{"formula": "Cd₂Cu", "sg": "No. 225", "xc": "HISS", "V/N [Å³/atom]": 21}
{"formula": "Ni₂Ca₂O₅", "sg": "No. 123", "case": "+2.4% biaxial strain in the (110) plane", "xc": "DFT (PBEsol)", "V/N [Å³/atom]": 11}
{"formula": "CaLaFeTaO6", "sg": "Pc", "xc": "r²SCAN+U", "V/N [Å³/atom]": 13}
{"formula": "MoHfN₂", "sg": "No. 58", "xc": "PET-MAD-S 1.6 (machine-learned potential)", "V/N [Å³/atom]": 11}